First-principles data

r2SCAN+U+rVV10 shifted to the HSE06 gap gives ordered Cs0.5Rb0.5CoBr4 [P-1, No. 2] a refractive index at 589 nm nearly normal to the ac plane of 2.24, a 589 nm refractive index for polarization 6° off the c-axis of 2.36 and a real part of the refractive index at 589 nm with the electric field 15° off the a axis of 2.45. r2SCAN+U shifted to the HSE06 gap gives CuCoCrF6 [P-31c, No. 163] an ordinary index n_o at 589 nm (E ⊥ c) of 2.15 and a refractive index n_c at 589 nm of 2.19. r2SCAN shifted to the HSE06 gap predicts that PmSmHo2N4 [P2/m, No. 10] has an index of refraction at 589 nm for light polarized perpendicular to the ab-plane of 2.80, a n_a(589 nm) of 2.82 and a refractive index along the b axis at 589 nm of 2.82. r2SCAN+U shifted to the HSE06 gap gives V2O3F3 [C2, No. 5] a refractive index along the b axis at 589 nm of 1.99, a real part of the refractive index at 589 nm with the electric field 51° off the a axis of 2.07 and a 589 nm refractive index for polarization 36° off the c-axis of 2.85. r2SCAN+U+rVV10 shifted to the HSE06 gap gives In2TiF6 [C2/m, No. 12] a refractive index along the b axis at 589 nm of 2.00, a 589 nm refractive index for polarization 47° off the c-axis of 2.09 and a real part of the refractive index at 589 nm with the electric field 26° off the a axis of 2.45. r2SCAN shifted to the HSE06 gap gives Na2MgSiO4 [Pna2_1, No. 33] a n_a(589 nm) of 1.55, a refractive index along the b axis at 589 nm of 1.55 and a refractive index n_c at 589 nm of 1.54. In experiments on Na2MgSiO4 (isometric), the refractive index is 1.523 (at 589 nm). r2SCAN+rVV10 shifted to the HSE06 gap gives Rb3OBr [Pnma, No. 62] a n_a(589 nm) of 1.79, a refractive index along the b axis at 589 nm of 1.76 and a refractive index n_c at 589 nm of 1.81. r2SCAN shifted to the HSE06 gap gives Ba2CuPuO6 [I4/m, No. 87] an ordinary index n_o at 589 nm (E ⊥ c) of 2.42 and a refractive index n_c at 589 nm of 2.25. r2SCAN shifted to the HSE06 gap predicts that BiIn2IrO8 [Cmmm] has a n_a(589 nm) of 3.11, a refractive index along the b axis at 589 nm of 2.43 and a refractive index n_c at 589 nm of 3.32. r2SCAN+rVV10 shifted to the HSE06 gap predicts that KRhH2Cl8 [P-1, No. 2] has a real part of the refractive index at 589 nm with the electric field 34° off the a axis of 0.56, a 589 nm refractive index for polarization 40° off the c-axis of 1.31 and a refractive index at 589 nm in a direction 51° from the b axis of 1.61. r2SCAN shifted to the HSE06 gap predicts that Na2HgPdF8 [P2/m, No. 10] has a 589 nm refractive index for polarization 42° off the c-axis of 1.59, a refractive index along the b axis at 589 nm of 1.65 and a real part of the refractive index at 589 nm with the electric field 45° off the a axis of 1.67. r2SCAN+rVV10 shifted to the HSE06 gap gives Cs4KTl3Br8 [R-3m] an ordinary index n_o at 589 nm (E ⊥ c) of 1.86 and a refractive index n_c at 589 nm of 1.84.